{"formula": "Al8Fe4La", "sg": "I4/mmm", "xc": "r2SCAN", "E_above_hull [meV per atom]": 0.0, "cohesive energy [eV/atom]": 4.28, "DOS at EF [per eV per atom]": 0.49, "bare Sommerfeld coefficient [mJ/(mol K²)]": 14.9, "calculated density [g/cc]": 4.83}
{"formula": "a-FeCoSiB (atomic ratio Fe:Co:Si:B = 48:22:19:11)", "xc": "r2SCAN", "remark": "a learned potential made the glass", "vibrational contribution to the entropy at 300 K [k_B per atom]": 3.01, "zero-point vibrational energy (ZPVE) [meV per atom]": 48.0}